Calculated properties

compound, space group, method, result
SbAl7P2As6, "Pm, #6", PBEsol, conventional cell volume (Z = 1) 368.0 Å³
Er2Mn2Fe15, "R-3m, #166", r²SCAN, "volume of the conventional unit cell (hexagonal axes, Z = 3) 786.6 Å³"